{"formula": "ScFe2Ge2", "sg": "Pbcm, #57", "xc": "r2SCAN meta-GGA", "Néel transition temperature [K]": 852, "T_MFA [K]": 1560, "energy span of the magnon dispersion [meV]": 666, "highest magnon speed [km/s]": 95, "lowest magnon velocity [km/s]": 76}
{"formula": "hexagonal yttrium indate", "sg": "P6_3cm, #185", "case": "indium-site magnesium", "xc": "r²SCAN with HSE06 band edges", "spectral width of the emission at T = 300 K (e⁻ capture, initial q = 0) [eV]": 0.63}
{"formula": "KLaSSe", "sg": "R3m", "case": "(11-20) surface, 4.3 Å film", "xc": "r2SCAN meta-GGA", "specific surface energy [J/m²]": 0.56}
{"formula": "C16H18N4O2", "sg": "P-1, #2", "xc": "r²SCAN+rVV10", "EFG Vzz (O) [×10²¹ V/m²]": -14.3, "η of the EFG at O": 0.36, "O NQCC (absolute value) [MHz]": 8.87, "highest nuclear quadrupole resonance frequency of oxygen [MHz]": 2.60}